Computed values

perturbation theory (r²SCAN) gives monoclinic SnPbS2 (P21/m) (temperature: 600, bands: hse06, carriers: electrons, doping: 19) an ε_∞ used in AMSET of 12.0.